Calculated properties

1. MgInSb (Pnma): r2SCAN+rVV10 effective electron mass in the c direction 0.15 m0, m_e*[100] 0.23 m0, electron effective mass along b 0.32 m0